Calculated properties

r²SCAN+rVV10 predicts that R-3m NaLuS2(0001) on Fm-3m CaF2(111) has a W<sub>sep</sub> of 0.455 J m-2, a shortest interatomic distance across the interface of 2.39 Å and a potential step due to the interface dipole of -1.05 eV.
r²SCAN+rVV10 gives R-3 CaSnO3(10-14) on I-42d CuGaSe2(110), fit 2 a W<sub>sep</sub> of 1.03 J m-2, a shortest interatomic distance across the interface of 1.85 Å and a potential step due to the interface dipole of -0.472 eV.
r²SCAN+rVV10 predicts that P4/nmm PrSF(001) on F-43m ZnS(110) has a W<sub>sep</sub> of 0.21 J m-2, a shortest interatomic distance across the interface of 2.79 Å and a potential step due to the interface dipole of -0.36 eV.
r²SCAN+rVV10 predicts that monoclinic BaBiO<sub>3</sub> (10-1)/rhombohedral Ba<sub>2</sub>BiSbO<sub>6</sub> (10-14) has a W<sub>sep</sub> of 1.79 J m-2, a shortest interatomic distance across the interface of 2.00 Å and a potential step due to the interface dipole of 0.00697 eV.